First-principles data

Ba4O(O2)3 (P4mm) / HSE / unit cell volume: 196.4 Å³ / number of atoms in the cell: 11 / volume per atom: 17.85 Å³
Pb4Sn4Te5Se3 (Cm) / rev-vdW-DF2 / unit cell volume: 1003 Å³ / number of atoms in the cell: 32
Ti2PtAl3 (P63/mmc) / PET-OMat-S (machine-learned potential) / unit cell volume: 190.1 Å³ / number of atoms in the cell: 12 / volume per atom: 15.84 Å³
Mg2NiCoSb2 (Ibam) / r²SCAN / unit cell volume: 439.3 Å³ / number of formula units Z: 4 / volume per atom: 18.31 Å³
Sr2RhO5 (P21/c) / r²SCAN / unit cell volume (Z = 8): 857.6 Å³ / volume per atom: 13.40 Å³
Pd2GeSi (P21/m) / PET-OMat-S (machine-learned potential) / unit cell volume (8 atoms): 127.1 Å³
BaCdAu2Ag (F222) / OFR2 / unit cell volume: 481.7 Å³ / number of formula units Z: 4 / volume per atom: 24.09 Å³
La3Ru2Cu2Zn4 (Immm) / r²SCAN / unit cell volume: 429.2 Å³ / number of atoms in the cell: 22